First-principles data

Formula & Space group & System & Theory & Remark & Result \\
\hline
La$_{0.6}$Y$_{0.4}$O$_{1.5}$/4H-SiC interface & - & - & r²SCAN with hybrid band edges & a learned potential made the glass & valence band lineup (4H-SiC measured from La$_{0.6}$Y$_{0.4}$O$_{1.5}$) 2.12 eV \\
MgBeSi2P4 & I-4 & Si on Be's site & hybrid DFT (HSE06) & further charges may be stable & (+2/+1) thermodynamic transition level above the valence band edge 1.41 eV; (+2/+1) thermodynamic transition level below the conduction band edge 0.56 eV; (+1/0) thermodynamic transition level above the valence band edge 1.82 eV; (+1/0) thermodynamic transition level below the conduction band edge 0.16 eV \\
AlNdGe$_2$O$_7$ & P2$_1$/c, No. 14 & calculated at 600 K & DFT (r2SCAN) & - & frequency below which phonons contribute 50% of κ$_L$ in 100 nm grains 66 cm^-1; frequency below which phonons contribute 90% of κ$_L$ in 100 nm grains 185 cm^-1 \\
CoTa$_4$As & P4/mcc, No. 124 & - & DFT (r2SCAN) & - & DOS at E$_F$ 0.39 per eV per atom \\
LaN(100) [Fm-3m]/Ba$_3$SiO$_5$(001) [I4/mcm] & - & - & r²SCAN+rVV10 & - & work of separation per unit area 0.690 J/m²; minimum interfacial distance 2.33 Å; interface dipole barrier 1.64 eV \\
Pd$_5$Mo & Cmmm, No. 65 & - & DFT (r2SCAN) & - & DOS near E$_F$ (about ±0.2 eV) 0.802 states/eV per atom; polycrystalline shear modulus in the Voigt-Reuss-Hill approximation 82.08 GPa; E$_{VRH}$ 217.1 GPa; Poisson's ratio from the Hill-averaged bulk and shear moduli 0.323; polycrystalline P-wave velocity 5.183 km s⁻¹; aggregate shear-wave velocity V$_S$ 2.652 km s⁻¹ \\
CaSnI4 & C2/m & at 300 K & r²SCAN+rVV10 & - & lattice thermal conductivity along the a axis 0.57 W/(m K); b-direction phonon thermal conductivity k$_{ph}$ 1.5 W/(m K); lattice part of the thermal conductivity along c 1.2 W/(m K) \\
BiSc$_7$O$_4$Se$_8$ & I4mm, No. 107 & - & SevenNet-l3i5 (machine-learned potential) & without LO-TO splitting & top zone-centre optical mode 589 cm^-1 \\
Hf$_3$S$_3$Se$_2$Te & P3m1, No. 156 & substitutional Br impurity at the Te site (Br$_\text{Te}$), 1 out of 4 & TM & - & DOS near E$_F$ (about ±0.4 eV) 0.245 states/eV per atom \\
UMgF$_5$ & C2/c, No. 15 & - & r²SCAN+U & - & U atomic magnetic moment μ(U) 2.43 Bohr magnetons \\
Ba8Bi4O17 & I4mm & - & DFT (r2SCAN) & - & computed lowest direct bandgap 1.67 eV; computed E$_{gap}$ with SO coupling 1.14 eV \\
Ni6PdPt12 & R-3 & - & DFT (r2SCAN) & - & magnetic moment per atom 0.51 Bohr magnetons per atom \\
AmLaI$_4$ & C2/c, No. 15 & - & hybrid DFT (HSE06) & - & computed energy gap 0.55 eV \\
Ti3CoIr2Ga2Al & Amm2 & - & DFT (r2SCAN) & - & single-crystal elastic constant C44 78.9 GPa; single-crystal elastic constant C55 93.7 GPa; single-crystal elastic constant C66 90.7 GPa \\
SrSn2 & P-3m1 & - & DFT (r2SCAN) & - & absorptive part of the interband relative permittivity at 3 eV 23; absorptive part of the interband relative permittivity at 5 eV 5.5 \\
ZnMgSeS & R3m, No. 160 & calculated at 300 K & DFT (r2SCAN) & - & median free path of the heat carriers 88 nm; median phonon group velocity (heat-carrying modes) 2.5 km s⁻¹; median lifetime of heat-carrying phonons 36 ps \\